Computed values

Ag4CaLa3 (P4/mmm) was studied in r²SCAN, where its unit cell volume equals 216.6 Å³ and its number of atoms in the cell equals 8. Within HSE06, Rb2K4SbBi (Amm2) is found to have a unit cell volume of 752.7 Å³ and a number of formula units Z of 2. Within TPSS, platinum ditelluride (PtTe2) (P-3m1) is found to have a cell volume (3 atoms) of 76.37 Å³. Within PBEsol, Al9CuRu2 (P-3m1) is found to have a volume of the unit cell of 170.9 Å³ and a number of formula units Z of 1.